Calculated properties

Task: estimate the r2SCAN meta-GGA result for Rh₅Ir₄B (P6̄m2).
Answer: unit cell volume (10 atoms) 132.2 Å³

Q: What does r2SCAN meta-GGA give for HfFe₄P₂ (P4₂/mnm)?
A: The unit cell volume (Z = 2) is 177.1 Å³ and the volume per atom is 12.65 Å³.

Q: What does GGA-PBEsol give for CoNiSi (Pnma)?
A: The unit cell volume is 125.3 Å³ and the number of atoms in the cell is 12.

Q: What does GGA-PBEsol give for GeSi₂C₃ (Cm)?
A: The unit cell volume (12 atoms) is 135.0 Å³.

Task: estimate the r²SCAN+rVV10 result for NaVMoO₆ (Cm).
Answer: unit cell volume 226.4 Å³ and number of atoms in the cell 18

Task: estimate the DFT-LDA result for BiS₂ (P1̄).
Answer: unit cell volume (6 atoms) 155.6 Å³

Task: estimate the MACE-MPA-0 (machine-learned potential) result for PbPd3S4 (Pmmm).
Answer: unit cell volume (8 atoms) 178.6 Å³

Q: What does HSE06 hybrid DFT give for In5As3Se3 (Cm)?
A: The unit cell volume is 651.4 Å³ and the number of formula units Z is 2.